{"compound": "VWS4", "space_group": "Pmma, No. 51", "method": "PBEsol+DMFT", "Sommerfeld coefficient [mJ/(mol K²)]": 7.722}
{"compound": "In2Co2Sr", "space_group": "I4/mmm, No. 139", "system": "same cell size and shape as SrIr2In2", "method": "PBEsol+DMFT", "Sommerfeld coefficient [mJ/(mol K²)]": 21.980}
{"compound": "RuPdSi", "space_group": "P4/nmm", "method": "PBEsol+DMFT", "Sommerfeld coefficient [mJ/(mol K²)]": 7.890}
{"compound": "Al4CuCo2Ru(100) slab", "space_group": "I4/mmm, No. 139", "system": "d_slab = 5.9 Å", "method": "PBEsol+DMFT", "Sommerfeld coefficient [mJ/(mol K²)]": 29.040}